Computed values

We ran r2SCAN on orthorhombic Hf2AlGa5 (Cmmm, No. 65) and found that its conventional cell volume is 267.4 Å³ and its number of formula units Z is 2.

When tetragonal Ca2SeH2 (I4/mmm, No. 139) is calculated with BEEF-vdW, the unit cell volume (10 atoms) is 175.0 Å³.

When InAgS (R-3m) is calculated with PET-OMat-S (machine-learned potential), the volume of the conventional unit cell (hexagonal axes) is 930.1 Å³ and the number of formula units Z is 12.

We ran SevenNet-0 (machine-learned potential) on Ga3Al2N2As3 (Cm) and found that its volume of the unit cell (Z = 2) is 359.2 Å³.

We ran PBE on L12 YPt3 (Pm-3m) and found that its volume of the unit cell is 70.08 Å³, its number of atoms in the cell is 4 and its volume per atom is 17.52 Å³.

When YAu4Mg2 (I4/mmm) is calculated with PBEsol, the unit cell volume is 265.0 Å³ and the number of formula units Z is 2.

When orthorhombic Ti4GaN2 (Cmcm, No. 63) is calculated with r2SCAN, the cell volume is 345.8 Å³ and the number of atoms in the cell is 28.

We ran PET-OMAD-S (machine-learned potential) on orthorhombic TiNb2RuN4 (Pmm2, No. 25) and found that its cell volume (8 atoms) is 85.36 Å³ and its volume per atom is 10.67 Å³.

We ran MACE-MPA-0 (machine-learned potential) on Na2NiO2 (Cmc21) and found that its volume of the conventional unit cell is 255.1 Å³ and its number of formula units Z is 4.

We ran r2SCAN on cubic La3In2Ga3O12 (Ia-3d, No. 230) and found that its cell volume V is 2179 Å³ and its number of formula units Z is 8.

When monoclinic Y4Hf3ZrP4 (C2/m, No. 12) is calculated with PET-OMat-S (machine-learned potential), the volume of the unit cell is 496.3 Å³ and the number of atoms in the cell is 24.

We ran PBEsol on orthorhombic Cd3SeTe2 (Imm2, No. 44) and found that its volume of the conventional unit cell is 386.2 Å³, its number of formula units Z is 2 and its volume per atom is 32.18 Å³.

When orthorhombic ScIrSi2 (Pnma, No. 62) is calculated with r2SCAN, the unit cell volume is 243.5 Å³ and the number of atoms in the cell is 16.

When rhombohedral NiO (R-3m, No. 166) is calculated with HSE06, the cell volume V (hexagonal axes, Z = 3) is 54.59 Å³ and the volume per atom is 9.099 Å³.

We ran PET-OMat-S (machine-learned potential) on tetragonal Nb4SiBi2 (I4/mcm, No. 140) and found that its volume of the conventional unit cell is 568.4 Å³ and its number of formula units Z is 4.

We ran rev-vdW-DF2 on monoclinic Ge4S2SeTe (Pm, No. 6) and found that its volume of the conventional unit cell (8 atoms) is 188.5 Å³.